DFT results

According to r²SCAN, cubic Bi₄Rh₅Dy₄ [P4̄3m] has a unit cell volume (Z = 1) of 292.9 Å³ and a volume per atom of 22.53 Å³. According to r2SCAN+rVV10, monoclinic TiCs₂I₄F₂ [C2/m] has a unit cell volume of 640.4 Å³ and a number of formula units Z of 2.